Simulation summary

formula & symmetry & system & functional & result \\
\hline
Ba2Ag3In5 & Ibam & - & r2SCAN & avg. Bader vol. (Ba) 28.8 Å^3; avg. Bader vol. (Ag) 26.6 Å^3; avg. Bader vol. (In) 27.7 Å^3 \\
LiAg2Ge & Fm-3m & - & LDA & elastic stiffness constant C44 59.25 GPa; Poisson's ratio (Voigt–Reuss–Hill average) 0.359 \\
(11-20) Sc2SbS surface & R3m & 3.7 Å film & HSE06 & DOS within ~0.2 eV of E_F 0.424 states/eV per atom \\
Li3TbBi2 & P-3m1 & - & r2SCAN & compression modulus 42 GPa \\